Formula; Symmetry; System; Functional; Zero-frequency refractive index n(0) from HSE06 bands in the IPA; Long-wavelength birefringence in the independent-particle approximation with HSE06 bands
O₇PbTi₃; P2₁/m, #11; wavelength: 193; HSE06 with independent particles, at long wavelengths; 2.24; 0.056